Calculated properties

[r2SCAN] MnGe (P6/mmm): Mn 3d electron count per atom (filled states) = 5.9, Mn 3d-band center vs. EF (occupied states) = -2.26 eV, Ge 4s electron count per atom (filled states) = 1.5, Ge 4s-band center vs. EF (occupied states) = -9.05 eV, Ge 4p electron count per atom (filled states) = 2.9, Ge 4p-band center vs. EF (occupied states) = -3.52 eV